Computed values

## Na14Cd2O9 in P-3, electrons
r2SCAN+SOC results
highest power factor over relaxation time (300 K): 2.4 ×10¹⁰ W/(m K² s)
highest power factor over relaxation time (600 K): 6.8 ×10¹⁰ W/(m K² s)
highest power factor over relaxation time (900 K): 12 ×10¹⁰ W/(m K² s)

## NaBaPdH3 in P63/mmc, holes
HSE06+SOC results
highest power factor over relaxation time (300 K): 11 ×10¹⁰ W/(m K² s)
highest power factor over relaxation time (600 K): 26 ×10¹⁰ W/(m K² s)
highest power factor over relaxation time (900 K): 36 ×10¹⁰ W/(m K² s)

## CsCaCO₃F in P-62m, conduction electrons
HSE06+SOC results
highest power factor over relaxation time (300 K): 3.1 ×10¹⁰ W/(m K² s)
highest power factor over relaxation time (600 K): 8.4 ×10¹⁰ W/(m K² s)
highest power factor over relaxation time (900 K): 14 ×10¹⁰ W/(m K² s)

## DyCuOSe in P4/nmm, holes
r2SCAN+SOC results
highest power factor over relaxation time (300 K): 10 ×10¹⁰ W/(m K² s)
highest power factor over relaxation time (600 K): 27 ×10¹⁰ W/(m K² s)
highest power factor over relaxation time (900 K): 40 ×10¹⁰ W/(m K² s)

## K₃B₁₂H₁₂Br in R-3m, conduction electrons
r2SCAN+SOC results
highest power factor over relaxation time (300 K): 2.8 ×10¹⁰ W/(m K² s)
highest power factor over relaxation time (600 K): 9.4 ×10¹⁰ W/(m K² s)
highest power factor over relaxation time (900 K): 18 ×10¹⁰ W/(m K² s)

## AlScSr₂S₅ in Cmc2₁, conduction electrons
HSE06+SOC results
highest power factor over relaxation time (300 K): 4.3 ×10¹⁰ W/(m K² s)
highest power factor over relaxation time (600 K): 12 ×10¹⁰ W/(m K² s)
highest power factor over relaxation time (900 K): 17 ×10¹⁰ W/(m K² s)

## C4H6O6Zn in P21/c, electrons
r2SCAN+SOC results
highest power factor over relaxation time (300 K): 14 ×10¹⁰ W/(m K² s)
highest power factor over relaxation time (600 K): 18 ×10¹⁰ W/(m K² s)
highest power factor over relaxation time (900 K): 19 ×10¹⁰ W/(m K² s)

## InHg₂AgSe₄ in Cm, conduction electrons
HSE06+SOC results
highest power factor over relaxation time (with a coefficient of at least 100 microvolt per K, 600 K): 2.3 ×10¹⁰ W/(m K² s)
highest power factor over relaxation time (with a coefficient of at least 100 microvolt per K, 900 K): 4.6 ×10¹⁰ W/(m K² s)

## keutschite (Cu₂AgAsS₄), hole-type charge carriers
r2SCAN+SOC results
remark: The undoped crystal's own electrons and holes change the coefficient by 10 μV/K or more up to 10¹⁹ per cm³ at 600 K and up to 10²⁰ at 900 K, and the second set's often at heavier doping and lower temperature too. Those values hang on the gap, and on giving electrons and holes the same relaxation time. r2SCAN usually makes a gap too narrow. HSE06 gives these bands a gap of 1.21 eV
highest power factor over relaxation time (300 K): 16 ×10¹⁰ W/(m K² s)
highest power factor over relaxation time (600 K): 48 ×10¹⁰ W/(m K² s)
highest power factor over relaxation time (900 K): 69 ×10¹⁰ W/(m K² s)

## InAg₂BS₄ in I-4, hole-type charge carriers
HSE06+SOC results
highest power factor over relaxation time (with a coefficient of at least 100 microvolt per K, 300 K): 15 ×10¹⁰ W/(m K² s)

## MgCa₄S₅ in Immm, conduction electrons
HSE06+SOC results
highest power factor over relaxation time (300 K): 10 ×10¹⁰ W/(m K² s)
highest power factor over relaxation time (600 K): 27 ×10¹⁰ W/(m K² s)
highest power factor over relaxation time (900 K): 47 ×10¹⁰ W/(m K² s)

## Zn2SeS in R3m, holes
HSE06+SOC results
highest power factor over relaxation time (300 K): 6.0 ×10¹⁰ W/(m K² s)
highest power factor over relaxation time (600 K): 20 ×10¹⁰ W/(m K² s)
highest power factor over relaxation time (900 K): 40 ×10¹⁰ W/(m K² s)